First-principles data

When ZnCdMg₁₄O₁₆(100) [No. 47] (outermost layer Mg₈O₈, subsurface Mg₆CdZnO₈, from the bulk band edges) is calculated with HSE06, the surface electron affinity χ is 0.66 eV.
When SnTiS₄(001) [No. 14] (12.2 Å film) is calculated with r²SCAN+SOC, the surface electron affinity χ is 5.35 eV.